* Ti2Ir3Zn (P4/mmm, #123): DFT (r2SCAN) mean Bader charge on titanium atoms 1.59 e, mean Bader charge on iridium atoms -1.24 e, mean Bader charge on zinc atoms 0.55 e
* palladium (Pd) (I4/mmm, #139): DFT (r2SCAN) E_form 0.05 eV/atom
* CrPd3Cu2 (Cmmm): DFT (r2SCAN) electron occupation of the 3d subshell per chromium atom 4.9, occupied Cr 3d band centre relative to E_F -1.83 eV, electron occupation of the 4d subshell per palladium atom 9.4, occupied Pd 4d band centre relative to E_F -2.92 eV, electron occupation of the 3d subshell per copper atom 9.8, occupied Cu 3d band centre relative to E_F -2.22 eV
* orthorhombic dicalcium silicide: r2SCAN with spin–orbit coupling (remark: The undoped crystal's own electrons and holes change the coefficient by 10 μV/K or more up to 10¹⁸ per cm³ at 600 K and up to 10¹⁹ at 900 K, and the second set's often at heavier doping and lower temperature too. Those values, of which some even have their sign reversed, hang on the gap, and on giving electrons and holes the same relaxation time. r2SCAN usually makes a gap too narrow. HSE06 gives these bands a gap of 0.71 eV) ratio of c-axis electrical conductivity to relaxation time at 300 K without doping 1.9e-05 ×10¹⁸ per Ω m s, ratio of c-axis electrical conductivity to relaxation time at 600 K without doping 0.011 ×10¹⁸ per Ω m s, ratio of c-axis electrical conductivity to relaxation time at 900 K without doping 0.15 ×10¹⁸ per Ω m s
* CsTi3O(PO4)(P2O7)2 (Cm, #8): DFT (r2SCAN) peak center of the strongest Raman line 1044 cm^-1, percent of the area under the Raman spectrum due to the strongest band 15, scattering efficiency of the strongest Raman-active phonon 130 ×10⁻⁹ per cm per sr, spectrally integrated Raman efficiency (all bands) 870 ×10⁻⁹ per cm per sr, average ion-clamped dielectric constant 3.20
* copper (Cu): DFT (r2SCAN) electronic DOS at the Fermi energy 0.28 per eV per atom
* Fr2H2Po (C2/c, #15): r2SCAN+rVV10 shifted to the HSE06 gap refractive index at 589 nm at 23° to the c axis 2.25, index of refraction along b at a wavelength of 589 nm 2.28, 589 nm refractive index along an indicatrix axis inclined at 43° to a 2.28
* Lu2SeO5 (Aem2, #39): rVV10 E_form -2.65 eV/atom
* ordered Ga0.5Al0.5S (C2/c, #15): DFT (r2SCAN) G-modulus 6 GPa, Young's modulus (Y) 16 GPa
* famatinite-type Cu3AsSe4: r2SCAN with spin–orbit coupling (remark: The undoped crystal's own electrons and holes change the coefficient by 10 μV/K or more up to 10²¹ per cm³ at 300 K, up to 10²¹ at 600 K and up to 10²¹ at 900 K, and the second set's often at heavier doping and lower temperature too. Those values hang on the overlap, and on giving electrons and holes the same relaxation time. r2SCAN can close a real gap. HSE06 gives these bands no gap) undoped thermopower S at 300 K with relaxation time inversely proportional to the DOS 20 μV K⁻¹, undoped thermopower S at 600 K with relaxation time inversely proportional to the DOS 25 μV K⁻¹, undoped thermopower S at 900 K with relaxation time inversely proportional to the DOS 25 μV K⁻¹
* YbLuRh4 (F-43m, #216): DFT (r2SCAN) modulus of the Yb atomic spin moment with SO coupling 0.24 μB
* Cd4Be3Si3O12Se (P-43n): DFT (r2SCAN) average on-site harmonic force constant for cadmium 138 N/m, average on-site harmonic force constant for beryllium 252 N/m, average on-site harmonic force constant for silicon 743 N/m, average on-site harmonic force constant for oxygen 323 N/m, average on-site harmonic force constant for selenium 130 N/m